Computed values

## Ca2Ga2Sn (Cmmm, #65)
r²SCAN results
unit-cell volume (10 atoms): 238.2 Å³

## D022 NbPd3 (I4/mmm, #139)
r²SCAN results
unit-cell volume: 122.1 Å³
number of atoms in the cell: 8

## SrCaTi2O6 (Fm-3m, #225)
SevenNet-0 (machine-learned potential) results
unit-cell volume: 480.6 Å³
number of formula units Z: 4

## CuAu-ordered In0.5Ga0.5Sb
GGA-PBEsol results
unit-cell volume (4 atoms): 126.0 Å³

## MnAl2Se2S2 (C2, #5)
r²SCAN results
unit-cell volume: 328.3 Å³
number of atoms in the cell: 14

## SrCa2Fe6As6 (C2/m)
GGA-PBE results
unit-cell volume: 513.3 Å³
number of formula units Z: 2

## Rb3Nb3O6(BO3)2 (P31m)
r²SCAN results
unit-cell volume (20 atoms): 272.6 Å³

## Zr3FeCo8 (P-4m2)
r²SCAN results
unit-cell volume (Z = 1): 160.7 Å³